Simulation summary

Crystal, Symmetry, System, Method, Remark, Result
tetragonal Nb5Pt4Au intermetallic, "P4/mmm, no. 123", -, r2SCAN meta-GGA, -, bulk modulus K 235 GPa
trigonal Sc2Ir3Zn intermetallic, "P-3m1, no. 164", -, r2SCAN meta-GGA, -, Sc 3d PDOS at EF (states/eV/Sc atom) 0.24; Ir 5d PDOS at EF (states/eV/Ir atom) 0.23; Zn 3d PDOS at EF (states/eV/Zn atom) 0.013
a-Ge7As7Te43S43, -, -, r2SCAN+rVV10, a learned potential made the glass, harmonic specific heat at 500 K 0.307 kJ/(kg K); harmonic specific heat at 600 K 0.310 kJ/(kg K)
rhombohedral cadmium mercury selenide (Cd2HgSe3), "R3, no. 146", "Cd-site Ga (GaCd) (site 2 of 2), 1 out of 8", r2SCAN+D4, doubtful, substitution energy 0.77 eV
SnSb3Se6, P21/m, -, r2SCAN+rVV10, -, mean Bader basin volume V_Bader of Sn 23.6 Å^3; mean Bader basin volume V_Bader of Sb 22.4 Å^3; mean Bader basin volume V_Bader of Se 30.8 Å^3
Cs2Bi2US6, C2/m, -, r2SCAN+rVV10, -, elastic tensor component C11 71.4 GPa; elastic tensor component C12 24.0 GPa; elastic tensor component C13 17.5 GPa; elastic tensor component C22 72.3 GPa; elastic tensor component C23 19.8 GPa; elastic tensor component C33 52.3 GPa
Sc3V2Si3, P63/mcm, -, r2SCAN meta-GGA, -, abs(CQ) for V 3.74 MHz; highest pure quadrupole resonance frequency of vanadium 0.801 MHz; principal component of the electric field gradient at the silicon site 3.47 ×10²¹ V/m²; asymmetry parameter of the electric field gradient at Si 0.22
CoAl6Si2, P-62m, "(10-10) surface, ending in Al over Si", r2SCAN meta-GGA, -, surface energy γ 0.92 J m⁻²